DFT results

With r2SCAN+rVV10, we obtain for Cl₄O₂PuTl₂ [No. 12] a unit cell volume of 443.2 Å³ and a number of atoms in the cell of 18.
Calculations on Hg₂SeSn₂Te₃ [No. 139] with GGA-PBEsol yield a unit cell volume of 444.9 Å³ and a number of atoms in the cell of 16.
With GGA-PBEsol, we obtain for Cd2ZnS2Se [Imm2] a unit cell volume (12 atoms) of 285.3 Å³.
With PBE+U, we obtain for Li₂Na₄O₅V [No. 63] a unit cell volume (48 atoms) of 591.4 Å³ and a volume per atom of 12.32 Å³.
Calculations on Cl₂Pb [No. 136] with GGA-PBE yield a unit cell volume of 207.4 Å³ and a number of formula units Z of 2.
With GGA-PBEsol, we obtain for Hg₂SeTe [No. 24] a unit cell volume (32 atoms) of 1014 Å³.
With r2SCAN+rVV10, we obtain for Ti8O13 [R-3] a unit cell volume (hexagonal axes) of 716.9 Å³ and a number of atoms in the cell of 63.
With r²SCAN, we obtain for AuPt₂S₄ [No. 10] a unit cell volume of 270.1 Å³ and a number of atoms in the cell of 14.
With MS-B86bl, we obtain for NdIrSb [I41md] a unit cell volume of 287.7 Å³ and a number of atoms in the cell of 12.
Calculations on MoSe₃Sr [No. 221] with GGA-PBEsol yield a unit cell volume (5 atoms) of 121.5 Å³ and a volume per atom of 24.30 Å³.
With r2SCAN+rVV10, we obtain for KYGeS4 [P21] a unit cell volume of 347.8 Å³ and a number of formula units Z of 2.
Calculations on FePt3Si4 [R3] with GGA-PBEsol yield a unit cell volume (hexagonal axes) of 321.5 Å³ and a number of formula units Z of 3.